Q: What does LDA give for Ge2Sb2Se5 [P-3m1]?
A: The volume of the unit cell (Z = 1) is 212.3 Å³.

Task: estimate the r2SCAN result for Hg4ZnS4Te [Imm2].
Answer: volume of the conventional unit cell (20 atoms) 525.8 Å³

Q: What does r2SCAN give for 4H-BaRuO3 [P63/mmc]?
A: The unit cell volume is 273.4 Å³ and the number of formula units Z is 4.

Task: estimate the r2SCAN result for LaPo [Fm-3m].
Answer: unit cell volume (8 atoms) 293.7 Å³